Simulation summary

LaIr4In in F-43m by r2SCAN meta-GGA → La 5d PDOS at EF (states/eV/La atom) 0.45, La 4f PDOS at EF (states/eV/La atom) 0.092, Ir 5d PDOS at EF (states/eV/Ir atom) 1.42, In 5s PDOS at EF (states/eV/In atom) 0.19, In 5p PDOS at EF (states/eV/In atom) 0.15
rhombohedral Co1 Ni8 Y3 in R-3m, rhombohedral by r2SCAN meta-GGA → Y 4d PDOS at EF (states/eV/Y atom) 0.42, Co 3d PDOS at EF (states/eV/Co atom) 1.02, Ni 3d PDOS at EF (states/eV/Ni atom) 0.92
K2UPuS4 in P2/m by r²SCAN+rVV10 → U 6d PDOS at EF (states/eV/U atom) 0.14, U 5f PDOS at EF (states/eV/U atom) 0.83, Pu 6d PDOS at EF (states/eV/Pu atom) 0.055, Pu 5f PDOS at EF (states/eV/Pu atom) 1.44, S 3p PDOS at EF (states/eV/S atom) 0.030
tetragonal Cr1 V1 W4 in P4/mmm, tetragonal by r2SCAN meta-GGA → V 3d PDOS at EF (states/eV/V atom) 0.38, W 5d PDOS at EF (states/eV/W atom) 0.29, Cr 3d PDOS at EF (states/eV/Cr atom) 0.49
monoclinic Au1 Ni1 Zn3 in P21/m, monoclinic by r2SCAN meta-GGA → Ni 3d PDOS at EF (states/eV/Ni atom) 0.43, Au 5d PDOS at EF (states/eV/Au atom) 0.059, Zn 3d PDOS at EF (states/eV/Zn atom) 0.007
cubic Co2 Ge1 V1 in Fm-3m, cubic by r2SCAN meta-GGA → Co 3d PDOS at EF (states/eV/Co atom) 0.28, V 3d PDOS at EF (states/eV/V atom) 2.21, Ge 4s PDOS at EF (states/eV/Ge atom) 0.013, Ge 4p PDOS at EF (states/eV/Ge atom) 0.071
monoclinic Au1 Ru1 Te4 in P2/m, monoclinic by r²SCAN+rVV10 → Au 5d PDOS at EF (states/eV/Au atom) 0.047, Ru 4d PDOS at EF (states/eV/Ru atom) 0.77, Te 5s PDOS at EF (states/eV/Te atom) 0.011, Te 5p PDOS at EF (states/eV/Te atom) 0.34
orthorhombic Cr1 Mo3 V2 in Cmmm, orthorhombic by r2SCAN meta-GGA → V 3d PDOS at EF (states/eV/V atom) 0.51, Mo 4d PDOS at EF (states/eV/Mo atom) 0.35, Cr 3d PDOS at EF (states/eV/Cr atom) 0.47
tetragonal Eu1 Ge3 Rh1 in I4mm, tetragonal by r2SCAN meta-GGA → Eu 5d PDOS at EF (states/eV/Eu atom) 0.24, Eu 4f PDOS at EF (states/eV/Eu atom) 0.88, Rh 4d PDOS at EF (states/eV/Rh atom) 0.34, Ge 4s PDOS at EF (states/eV/Ge atom) 0.047, Ge 4p PDOS at EF (states/eV/Ge atom) 0.23
monoclinic Ba2 Ga1 Zn3 in Cm, monoclinic by r2SCAN meta-GGA → Ba 5d PDOS at EF (states/eV/Ba atom) 0.65, Zn 3d PDOS at EF (states/eV/Zn atom) 0.006, Ga 4s PDOS at EF (states/eV/Ga atom) 0.026, Ga 4p PDOS at EF (states/eV/Ga atom) 0.51
orthorhombic Ag1 Mg8 Rh2 in Cmmm, orthorhombic by r2SCAN meta-GGA → Rh 4d PDOS at EF (states/eV/Rh atom) 0.60, Ag 4d PDOS at EF (states/eV/Ag atom) 0.027
α-pentatantalum trisilicide in I4/mcm, tetragonal by r2SCAN meta-GGA → Ta 5d PDOS at EF (states/eV/Ta atom) 0.53, Si 3p PDOS at EF (states/eV/Si atom) 0.099
V2MoCr in F-43m by r2SCAN meta-GGA → V 3d PDOS at EF (states/eV/V atom) 1.00, Mo 4d PDOS at EF (states/eV/Mo atom) 0.38, Cr 3d PDOS at EF (states/eV/Cr atom) 0.67
orthorhombic Co1 Pt5 Rh4 in Pmmm, orthorhombic by r2SCAN meta-GGA → Co 3d PDOS at EF (states/eV/Co atom) 1.02, Rh 4d PDOS at EF (states/eV/Rh atom) 1.79, Pt 5d PDOS at EF (states/eV/Pt atom) 1.01
Sr6InRu2O12 in C2/m by r2SCAN meta-GGA → Sr 4d PDOS at EF (states/eV/Sr atom) 0.040, In 5s PDOS at EF (states/eV/In atom) 0.00, In 5p PDOS at EF (states/eV/In atom) 0.010, Ru 4d PDOS at EF (states/eV/Ru atom) 1.44, O 2p PDOS at EF (states/eV/O atom) 0.11
orthorhombic La3 Pd4 Sn6 in Pnma, orthorhombic by r2SCAN meta-GGA → La 5d PDOS at EF (states/eV/La atom) 0.53, La 4f PDOS at EF (states/eV/La atom) 0.085, Pd 4d PDOS at EF (states/eV/Pd atom) 0.21, Sn 5s PDOS at EF (states/eV/Sn atom) 0.050, Sn 5p PDOS at EF (states/eV/Sn atom) 0.34
rhombohedral Ge1 Se8 Ti4 in R-3m, rhombohedral by r2SCAN meta-GGA → Ti 3d PDOS at EF (states/eV/Ti atom) 1.29, Ge 4s PDOS at EF (states/eV/Ge atom) 0.016, Ge 4p PDOS at EF (states/eV/Ge atom) 0.11, Se 4p PDOS at EF (states/eV/Se atom) 0.085
tetragonal Al1 Au1 Ba1 in P4/nmm, tetragonal by r2SCAN meta-GGA → Ba 5d PDOS at EF (states/eV/Ba atom) 0.72, Au 5d PDOS at EF (states/eV/Au atom) 0.076, Al 3p PDOS at EF (states/eV/Al atom) 0.51
tetragonal In1 Pt5 Sn1 in P4/mmm, tetragonal by r2SCAN meta-GGA → Pt 5d PDOS at EF (states/eV/Pt atom) 0.39, In 5s PDOS at EF (states/eV/In atom) 0.14, In 5p PDOS at EF (states/eV/In atom) 0.11, Sn 5s PDOS at EF (states/eV/Sn atom) 0.031, Sn 5p PDOS at EF (states/eV/Sn atom) 0.26
hexagonal Al1 Eu3 S7 V1 in P63, hexagonal by r2SCAN meta-GGA → Eu 5d PDOS at EF (states/eV/Eu atom) 0.066, Eu 4f PDOS at EF (states/eV/Eu atom) 2.93, Al 3p PDOS at EF (states/eV/Al atom) 0.012, V 3d PDOS at EF (states/eV/V atom) 1.19, S 3p PDOS at EF (states/eV/S atom) 0.23
monoclinic Bi5 Co2 Hf4 in P2/m, monoclinic by r²SCAN+rVV10 → Hf 5d PDOS at EF (states/eV/Hf atom) 0.42, Co 3d PDOS at EF (states/eV/Co atom) 0.47, Bi 6s PDOS at EF (states/eV/Bi atom) 0.023, Bi 6p PDOS at EF (states/eV/Bi atom) 0.37
rhombohedral Ca3 Ni8 Sc1 in R3m, rhombohedral by r2SCAN meta-GGA → Ca 3d PDOS at EF (states/eV/Ca atom) 0.33, Sc 3d PDOS at EF (states/eV/Sc atom) 0.80, Ni 3d PDOS at EF (states/eV/Ni atom) 0.93
rhombohedral Al1 Ca1 In2 Pd4 in R-3m, rhombohedral by r2SCAN meta-GGA → Ca 3d PDOS at EF (states/eV/Ca atom) 0.27, Pd 4d PDOS at EF (states/eV/Pd atom) 0.19, In 5s PDOS at EF (states/eV/In atom) 0.081, In 5p PDOS at EF (states/eV/In atom) 0.38, Al 3p PDOS at EF (states/eV/Al atom) 0.23
tetragonal Fe3 Ni12 Rh1 in P4/mmm, tetragonal by r2SCAN meta-GGA → Fe 3d PDOS at EF (states/eV/Fe atom) 0.37, Ni 3d PDOS at EF (states/eV/Ni atom) 0.75, Rh 4d PDOS at EF (states/eV/Rh atom) 1.36
tetragonal Ag6 In2 Zn1 in P42/mnm, tetragonal by r2SCAN meta-GGA → Ag 4d PDOS at EF (states/eV/Ag atom) 0.045, Zn 3d PDOS at EF (states/eV/Zn atom) 0.006, In 5s PDOS at EF (states/eV/In atom) 0.094, In 5p PDOS at EF (states/eV/In atom) 0.52
tetragonal Co1 Fe1 Si2 Sr1 in I-4m2, tetragonal by r2SCAN meta-GGA → Sr 4d PDOS at EF (states/eV/Sr atom) 0.24, Fe 3d PDOS at EF (states/eV/Fe atom) 0.87, Co 3d PDOS at EF (states/eV/Co atom) 0.38, Si 3p PDOS at EF (states/eV/Si atom) 0.20
hexagonal C3 Cu1 Hf4 in P63/mmc, hexagonal by r2SCAN meta-GGA → Hf 5d PDOS at EF (states/eV/Hf atom) 0.48, Cu 3d PDOS at EF (states/eV/Cu atom) 0.12, C 2p PDOS at EF (states/eV/C atom) 0.12
rhombohedral Ir1 Si1 Sr2 in R3m, rhombohedral by r²SCAN+rVV10 → Sr 4d PDOS at EF (states/eV/Sr atom) 0.63, Ir 5d PDOS at EF (states/eV/Ir atom) 0.63, Si 3p PDOS at EF (states/eV/Si atom) 0.74
monoclinic C5 Ca2 Ni3 Sr2 in C2/m, monoclinic by r2SCAN meta-GGA → Sr 4d PDOS at EF (states/eV/Sr atom) 0.21, Ca 3d PDOS at EF (states/eV/Ca atom) 0.18, Ni 3d PDOS at EF (states/eV/Ni atom) 0.25, C 2p PDOS at EF (states/eV/C atom) 0.12
Sc2Pd3In5 in Cmc21 by r2SCAN meta-GGA → Sc 3d PDOS at EF (states/eV/Sc atom) 0.93, Pd 4d PDOS at EF (states/eV/Pd atom) 0.18, In 5s PDOS at EF (states/eV/In atom) 0.057, In 5p PDOS at EF (states/eV/In atom) 0.38
monoclinic Ca5 Ga4 in C2/m, monoclinic by r2SCAN meta-GGA → Ca 3d PDOS at EF (states/eV/Ca atom) 0.39, Ga 4s PDOS at EF (states/eV/Ga atom) 0.018, Ga 4p PDOS at EF (states/eV/Ga atom) 0.72
cubic Ag2 Al1 Mg3 in Fd-3m, cubic by r2SCAN meta-GGA → Ag 4d PDOS at EF (states/eV/Ag atom) 0.057, Al 3p PDOS at EF (states/eV/Al atom) 0.53